Computed values

r²SCAN+rVV10 run on IrPd3KTe5 (space group R3m) finished: volume of the conventional unit cell (hexagonal axes, 30 atoms) = 720.9 Å³, volume per atom = 24.03 Å³
r2SCAN meta-GGA run on ZnAuCuGeTe4 (space group I-4) finished: volume of the conventional unit cell = 457.0 Å³, number of formula units Z = 2
CHGNet 0.3.0 (machine-learned potential) run on BiFeSrCaO6 (space group F-43m) (remark: not the ground state) finished: volume of the conventional unit cell (Z = 4) = 546.2 Å³
r²SCAN+D3(BJ) run on TiPt3S6Te2 (space group P3m1) finished: volume of the conventional unit cell = 244.9 Å³, number of formula units Z = 1
r²SCAN+D3(BJ) run on HgCl2 (space group Fm-3m) finished: volume of the conventional unit cell = 285.5 Å³, number of formula units Z = 4
DFT (PBEsol) run on TiHf3B8 (space group P6/mmm) finished: volume of the conventional unit cell = 113.2 Å³, number of formula units Z = 1, volume per atom = 9.431 Å³
PET-OMAD-S+D3(BJ) (machine-learned potential) run on InGaAlAs3 (space group Cm) finished: volume of the conventional unit cell (12 atoms) = 284.8 Å³
HSE06 hybrid DFT run on Mo3TaTi2 (space group Cmmm) finished: volume of the conventional unit cell = 191.0 Å³, number of atoms in the cell = 12, volume per atom = 15.91 Å³